* Ru$_{3}$MoTi$_{4}$ (P4/mmm): DFT (r2SCAN) unit-cell volume 118.3 Å³, number of atoms in the cell 8